DFT results

- inverse spinel MgIn2S4 [Imma, No. 74], bands: hse06, direction: fastest, kelvin: 300, field: 100, length: 50: ensemble Monte Carlo (on r2SCAN's valleys corrected by HSE06) electron mobility along the field by Monte Carlo 490 cm²/(V s)
- BiOCl (001) [P4/nmm] deposited on CaZrO3 (010) [Pnma]: r2SCAN+rVV10 with HSE06 band edges valence offset (film less substrate) -1.66 eV, conduction offset (film less substrate) -3.93 eV
- Cu4TiTe2S2 [Fmm2]: DFT-r2SCAN mean electron mass 0.64 electron masses
- LaGeSb [Cmcm, No. 63]: r2SCAN+rVV10 bulk modulus 69 GPa
- Hf3O(11-23) surface [R-3c, No. 167]: DFT-PBEsol surface energy 2.01 J/m²
- In3Al2P5 [I-4m2, No. 119]: DFT-PBEsol (remark: without LO-TO splitting) top optical phonon 422 cm⁻¹
- LuTiO3 perovskite: r2SCAN+U electrons per atom (filled shells, Lu 5d) 1.2, band centre from the valence band top (filled shells, Lu 5d) -5.60 eV, electrons per atom (filled shells, Lu 4f) 14, band centre from the valence band top (filled shells, Lu 4f) -4.74 eV, electrons per atom (filled shells, Ti 3d) 2.1, band centre from the valence band top (filled shells, Ti 3d) -3.62 eV
- AuInTe2 [P-1, No. 2]: r2SCAN+rVV10 layer electron affinity 4.17 eV, layer thickness between outermost nuclei 6.38 Å, layer spacing in the crystal 8.25 Å, shortest contact between layers 3.86 Å
- Rh3Ga2Al [P4/mmm, No. 123], on the lattice of Co3Ga2Al: DFT-PBEsol lowest optical phonon at the zone centre (negative if imaginary) 136.7 cm⁻¹
- InSe [P41212, No. 92]: DFT-r2SCAN volume 37.0 Å³ per atom
- C15H10N4 [P-1, No. 2]: r2SCAN+rVV10 shifted to the HSE06 gap refractive index at 589 nm (at 21° from c) 0.06, refractive index at 589 nm (at 15° from b) 1.40, refractive index at 589 nm (at 23° from a) 1.99
- BaAu4Al [C2/m, No. 12]: DFT-r2SCAN mean Bader basin volume (Ba) 26.1 Å³, mean Bader basin volume (Au) 26.3 Å³, mean Bader basin volume (Al) 6.5 Å³
- PdAgAu [I4mm, No. 107]: DFT-r2SCAN field gradient's asymmetry (Pd) 0.00, field gradient Vzz (Ag) -1.89 ×10²¹ V/m², field gradient's asymmetry (Ag) 0.00
- Ca4Mg4Ru3H22 [P-43m]: r2SCAN shifted to the HSE06 gap refractive index at long wavelengths 2.06, electronic permittivity 4.26, refractive index at 589 nm 2.12, Abbe number 27, onset of direct absorption at 1 per μm 4.30 eV, calculated onset above band gap 0.41 eV
- MgAlSbTe [R3m]: r2SCAN+rVV10 shear modulus 21 GPa, Young's modulus 54 GPa
- Na2Fe(SO4)2·4H2O [P21/c, No. 14]: r2SCAN+U shifted to the HSE06 gap refractive index at long wavelengths 1.55, electronic permittivity 2.39, refractive index at 589 nm 1.56, birefringence at long wavelengths 0.013, birefringence at 589 nm 0.014, Abbe number 72 [expt.: refractive index 1.513 (at 589 nm, middle principal value)]
- Tl3Mn2SnBr9 [P-3m1]: r2SCAN+U+rVV10 energy above hull 81 meV/atom, density 5.35 g/cm³, formation energy with spin-orbit coupling -0.948 eV/atom
- α-Mg2V2O7, n-type carriers: HSE06+SOC (remark: The electrons are so heavy that they may hop rather than move in bands, which the calculation assumes) Seebeck coefficient at 300 K (doping 1e+18 per cm³) -808 μV/K, Seebeck coefficient at 300 K (doping 1e+19 per cm³) -610 μV/K, Seebeck coefficient at 300 K (doping 1e+20 per cm³) -411 μV/K, Seebeck coefficient at 300 K (doping 1e+21 per cm³) -215 μV/K
- MgPd8As2 [Cm, No. 8]: DFT-r2SCAN field gradient Vzz (Mg) 1.87 ×10²¹ V/m², field gradient's asymmetry (Mg) 0.06, quadrupole coupling size (Mg) 9.00 MHz, highest NQR line (Mg) 2.70 MHz, field gradient Vzz (As) -5.67 ×10²¹ V/m², field gradient's asymmetry (As) 0.64
- Y4ScZn5 [P4/mmm, No. 123]: DFT-r2SCAN interband ε2 (3 eV) 13, interband ε2 (5 eV) 4.7
- Be2GeSe4 [I-4]: TASK calculated excess of the least direct gap over the band gap in TASK 0.49 eV
- Ag2Zn3Al4 [P3m1, No. 156]: DFT-r2SCAN volume 16.0 Å³ per atom
- LuAg5F8 [I-4, No. 82]: DFT-r2SCAN electron density of states mass 0.48 m_e, effective density of conduction states at 300 K 8.4e+18 per cm³, distance to the next conduction band 4.35 eV, hole mass 5.5 m_e, hole density of states mass 10 m_e, effective density of valence states at 300 K 8.4e+20 per cm³
- BaCaMgH6 [R3]: DFT-r2SCAN electronic permittivity by r2SCAN 3.46